Computed values

Compound & Space group & Method & S_vib at 50 K [J/(mol K)] & S_vib at 100 K [J/(mol K)] & S_vib at 200 K [J/(mol K)] & S_vib at 298 K [J/(mol K)] & S_vib at 600 K [J/(mol K)] & S_vib at 1000 K [J/(mol K)] & lab value \\
\hline
Sr2Ga2O5 & Pbca & r²SCAN & 15.3 & 56.7 & 137.7 & 203.4 & 342.0 & 451.8 & - \\
ScAsO3 & R3m & r²SCAN & 7.5 & 26.0 & 65.0 & 99.5 & 174.0 & 234.5 & - \\
HfMnCu2S4 & I-42m & r²SCAN & 42.4 & 102.4 & 200.0 & 269.6 & 402.4 & 502.4 & - \\
Th2Pd2In & P4/mbm & r²SCAN & 43.0 & 107.0 & 186.5 & 235.0 & 321.5 & 385.0 & - \\
NiLaSi2 & Cmcm & r²SCAN & 7.2 & 31.2 & 78.4 & 112.8 & 179.2 & 229.2 & - \\
Pd2CaP2 & I4/mmm & r²SCAN & 19.0 & 57.5 & 121.5 & 166.0 & 249.5 & 312.0 & - \\
ordered HgGe0.5Si0.5P2 & I-4 & r²SCAN & 21.6 & 47.2 & 90.8 & 123.6 & 188.8 & 238.4 & - \\
V2O3F & Amm2 & r²SCAN+U & 2.4 & 16.2 & 57.6 & 97.8 & 187.2 & 259.8 & - \\
Co3C2O10Se2 & C2/m & r²SCAN+U & 24 & 87 & 216 & 323 & 559 & 756 & - \\
Ca2B2O5 & P2_1/c & r²SCAN & 6.3 & 31.5 & 90.9 & 142.2 & 260.1 & 362.7 & standard entropy 145.1 J/(mol K) (298 K) \\
orthorhombic MnDyO3 & - & r²SCAN+U & 6.5 & 24.0 & 64.5 & 99.5 & 176.0 & 237.0 & - \\
Cu3MnSe2S2 & C2 & r²SCAN & 43.2 & 108.0 & 212.0 & 284.0 & 418.4 & 519.2 & - \\
MnMgF5 & P-1 & r²SCAN+U & 10.5 & 39.9 & 104.3 & 156.8 & 266.0 & 352.1 & - \\
half-Heusler BiNiHo & - & r²SCAN & 15.0 & 46.5 & 91.2 & 119.7 & 171.0 & 209.1 & - \\
Al2Ga2Ca & I4/mmm & r²SCAN & 13.0 & 48.5 & 112.0 & 156.5 & 240.5 & 303.5 & - \\
CdP2O6 & C2/c & r²SCAN & 17.1 & 50.4 & 112.5 & 164.7 & 282.6 & 386.1 & - \\
BaCa2Bi2 & P-3m1 & r²SCAN+rVV10 & 46.5 & 105.5 & 182.5 & 230.5 & 316.5 & 379.5 & - \\
CoC2O4·2H2O & C2/c & r²SCAN+U+rVV10 & 13 & 44 & 113 & 173 & 315 & 443 & - \\
GdYV2O8 & I-4m2 & r²SCAN & 14 & 59 & 157 & 239 & 413 & 557 & - \\
ZnMg2N2 & C2/m & r²SCAN & 5.0 & 21.5 & 59.5 & 93.5 & 168.5 & 229.5 & - \\
UCs2Cl6 & P-3m1 & r²SCAN+U & 99.9 & 204.3 & 338.4 & 423.9 & 576.9 & 691.2 & - \\
LiPdIn2 & Fm-3m & r²SCAN & 24.4 & 62.4 & 116.8 & 153.2 & 220.8 & 271.2 & - \\
Hf8C5N3 & R-3m & r²SCAN & 21 & 90 & 222 & 333 & 573 & 766 & - \\
carbon nitride imide (C2HN3) & - & r²SCAN & 0.0 & 1.2 & 9.6 & 24.0 & 75.0 & 132.6 & - \\